crystal	space group	theory	result
Nb<sub>5</sub>O<sub>7</sub>	Cmmm	r²SCAN	conventional cell volume 293.5 Å³; number of atoms in the cell 24
CrGa	Pm-3m	MACE-MPA-0 (machine-learned potential)	conventional cell volume (Z = 1) 29.01 Å³; volume per atom 14.51 Å³
Fe6ZnSi	P4/mmm	SOGGA11	conventional cell volume 96.93 Å³; number of formula units Z 1; volume per atom 12.12 Å³
BaZnP	C2/m	r²SCAN+rVV10	conventional cell volume (12 atoms) 326.9 Å³
RbSeO<sub>4</sub>F	P-1	GGA-PBEsol	conventional cell volume 243.5 Å³; number of formula units Z 2
K<sub>4</sub>TeSe	P4/mmm	LDA	conventional cell volume 226.6 Å³; number of formula units Z 1
Pb<sub>3</sub>S<sub>2</sub>Te	C2/m	GGA-PBEsol	conventional cell volume 338.8 Å³; number of formula units Z 2
NbW<sub>2</sub>B<sub>6</sub>	R-3m	optB88-vdW	conventional cell volume (hexagonal axes) 245.1 Å³; number of formula units Z 3; volume per atom 9.079 Å³
beta-pyrochlore KOs<sub>2</sub>O<sub>6</sub>	-	B3LYP	conventional cell volume (Z = 8) 1048 Å³
Mn3Pt5	Cmmm	r²SCAN	conventional cell volume (16 atoms) 237.6 Å³
Sr<sub>4</sub>Ni<sub>2</sub>O<sub>3</sub>(PO<sub>4</sub>)<sub>2</sub>	R-3m	r²SCAN	conventional cell volume (hexagonal axes, Z = 3) 714.8 Å³
Cs<sub>2</sub>Hg	P-3m1	r²SCAN	conventional cell volume 225.1 Å³; number of atoms in the cell 3; volume per atom 75.03 Å³